Task: estimate the DFT (r2SCAN) result for orthorhombic Zn2Cu2Pd [Immm].
Answer: ΔE_hull 88 meV atom⁻¹, E_coh per atom 3.17 eV atom⁻¹, electronic density of states at the Fermi level N(E_F) 0.34 per eV per atom, bare Sommerfeld coefficient 4.05 mJ/(mol K²) and crystal density 9.30 g/cc

Q: What does DFT (r2SCAN) give for tetragonal Ag4Mg8Ca [I4/mmm]?
A: The ΔE_hull is 11 meV atom⁻¹, the E_coh per atom is 2.26 eV atom⁻¹, the electronic density of states at the Fermi level N(E_F) is 0.42 per eV per atom, the bare Sommerfeld coefficient is 12.9 mJ/(mol K²) and the crystal density is 4.05 g/cc.